{"compound": "Pt5Au", "space_group": "Cmmm", "method": "DFT (PBEsol)", "unit-cell volume [Å³]": 184.8, "number of formula units Z": 2, "volume per atom [Å³]": 15.40}
{"compound": "Au3In2", "space_group": "R-3m", "method": "r2SCAN-L", "unit-cell volume (hexagonal axes, Z = 3) [Å³]": 343.3}
{"compound": "Li2BaSrBi2", "space_group": "P-3m1", "method": "r2SCAN+rVV10", "unit-cell volume [Å³]": 185.6, "number of atoms in the cell": 6}
{"compound": "Ti2CoAl8", "space_group": "P4/mmm", "method": "DFT-LDA", "unit-cell volume (11 atoms) [Å³]": 162.3}